{"compound": "Ca2TaCo4Si3", "space_group": "P-4m2", "method": "MS-B86bl", "cell volume (Z = 1) [Å³]": 155.0, "volume per atom [Å³]": 15.50}
{"compound": "SmOs₂Si₂", "space_group": "I4/mmm, tetragonal", "method": "DFT (r2SCAN)", "unit cell volume [Å³]": 170.6, "number of atoms in the cell": 10}